| Compound | Symmetry | Case | Functional | Result |
|---|---|---|---|---|
| tellurium (Te) | No. 148 | calculated at 300 K | r2SCAN+rVV10 | lattice thermal conductivity along the a axis within a single 100 nm grain 1.3 W/mK; intragrain lattice thermal conductivity along b for a grain size of 100 nm 1.3 W/mK; lattice thermal conductivity κ$_L$ of an individual 100 nm crystallite along the c axis 0.50 W/mK |
| MgSbF$_5$ | No. 14 | - | r2SCAN | convex hull distance ΔE$_{hull}$ 39 meV per atom; cohesive energy 4.26 eV/atom; calculated density 4.17 g/cm³; ΔH$_f$ (incl. SOC) -3.015 eV/atom |
| FeSb$_2$F$_{12}$ | No. 2 | - | r2SCAN+U+rVV10 | C11 41.2 GPa; C12 18.1 GPa; C13 16.2 GPa; C22 58.8 GPa; C23 17.9 GPa; C33 42.3 GPa |
| GaSiAsS | No. 156 | calculated at 300 K | r2SCAN+rVV10 | κ-weighted median phonon group velocity for transport along the least conductive direction 1.2 km s⁻¹; median τ of heat-carrying phonons along the direction of lowest κ 85 ps |
| Ca$_2$IrO$_4$ | No. 123 | - | PBEsol | E$_f$ -1.95 eV/atom |
| Mg$_2$GaTaN$_4$ | No. 31 | - | r2SCAN | Bader partial charge averaged over Mg sites 1.70 e; Bader partial charge averaged over Ga sites 1.65 e; Bader partial charge averaged over Ta sites 2.49 e; Bader partial charge averaged over N sites -1.89 e |
| SrAg(SO$_4$)$_2$ | No. 2 | - | r2SCAN | m$_e$* at 8° from a 7.8 mₑ; effective mass of electrons at an angle of 10° to the normal of the ab plane 43 mₑ |
| MgNbB$_4$ | No. 191 | - | r2SCAN | zz component of the Mg electric-field-gradient tensor in its principal axis system 0.25 ×10²¹ V/m²; η of the EFG at Mg 0.00; size of the Mg NMR quadrupolar coupling C$_Q$ 1.22 MHz; highest Mg NQR frequency 0.367 MHz; zz component of the Nb electric-field-gradient tensor in its principal axis system 3.61 ×10²¹ V/m²; η of the EFG at Nb 0.00 |